Computed values

Q: What does r2SCAN give for Eu2Se5Y2 (No. 12)?
A: The cell volume V is 532.6 Å³ and the number of atoms in the cell is 18.

Task: estimate the PBEsol result for HfPtS2 (No. 166).
Answer: unit cell volume (hexagonal axes, 12 atoms) 228.4 Å³ and volume per atom 19.04 Å³

Q: What does PBEsol give for AlAsBiP (No. 25)?
A: The volume of the unit cell is 214.2 Å³, the number of formula units Z is 2 and the volume per atom is 26.78 Å³.

Task: estimate the r2SCAN+rVV10 result for O9Se4Zn2 (No. 5).
Answer: unit cell volume (30 atoms) 404.1 Å³

Task: estimate the r2SCAN+rVV10 result for Na2PaPuTe4 (No. 10).
Answer: unit-cell volume 258.5 Å³ and number of formula units Z 1

Q: What does PBEsol give for CsAsBr4 (Cmmm)?
A: The cell volume is 474.3 Å³, the number of formula units Z is 2 and the volume per atom is 39.52 Å³.

Task: estimate the rVV10 result for uranium tetraboride (No. 127).
Answer: cell volume V (Z = 4) 198.8 Å³

Q: What does PET-OMAD-S (machine-learned potential) give for Mg2Hf2Pd (I4/mmm)?
A: The cell volume is 197.8 Å³ and the number of atoms in the cell is 10.

Task: estimate the PBEsol result for Rh3W (No. 194).
Answer: cell volume (Z = 2) 110.9 Å³

Q: What does MACE-MPA-0+D3(BJ) (machine-learned potential) give for GeN8Si3Zn4 (No. 81)?
A: The cell volume is 169.7 Å³ and the number of formula units Z is 1.

Task: estimate the r2SCAN result for Hf2Te (No. 139).
Answer: cell volume 262.6 Å³ and number of atoms in the cell 12

Q: What does LDA give for 3R-CuO2Y?
A: The conventional cell volume (hexagonal axes, 12 atoms) is 174.7 Å³ and the volume per atom is 14.56 Å³.

Q: What does Stillinger-Weber (force field) give for CdSe5Zn4 (No. 160)?
A: The volume of the conventional unit cell (hexagonal axes, 30 atoms) is 710.8 Å³.

Task: estimate the r2SCAN result for CeFN (No. 166).
Answer: unit cell volume (hexagonal axes, Z = 6) 259.6 Å³

Task: estimate the PET-OMat-S (machine-learned potential) result for molybdenum monocarbide (No. 216).
Answer: unit cell volume (Z = 4) 102.6 Å³ and volume per atom 12.83 Å³

Q: What does r2SCAN give for Ir5Ru2 (No. 166)?
A: The cell volume (hexagonal axes) is 294.6 Å³ and the number of formula units Z is 3.

Q: What does MACE-MPA-0 (machine-learned potential) give for Ca3ZnF8 (Cmmm)?
A: The unit cell volume is 369.5 Å³ and the number of atoms in the cell is 24.

Task: estimate the PET-OMat-S (machine-learned potential) result for Hg2SeTe (No. 166).
Answer: cell volume V (hexagonal axes) 321.8 Å³ and number of formula units Z 3

Task: estimate the r2SCANh result for Ac4BiBrO4 (No. 8).
Answer: unit cell volume (20 atoms) 526.8 Å³

Task: estimate the r2SCAN result for Pd3S4Y (No. 223).
Answer: cell volume V (16 atoms) 297.0 Å³

Task: estimate the LDA result for BaSrCdLaTe4 (P2/m).
Answer: unit cell volume 268.9 Å³, number of formula units Z 1 and volume per atom 33.61 Å³

Task: estimate the PET-OMAD-S (machine-learned potential) result for AgS2SeTa (No. 63).
Answer: volume of the conventional unit cell (20 atoms) 383.9 Å³

Q: What does HSE06 give for Co2GeSiV2 (No. 115)?
A: The cell volume is 78.46 Å³ and the number of atoms in the cell is 6.

Q: What does rVV10 give for rocksalt zinc monoxide?
A: The unit cell volume is 82.32 Å³, the number of atoms in the cell is 8 and the volume per atom is 10.29 Å³.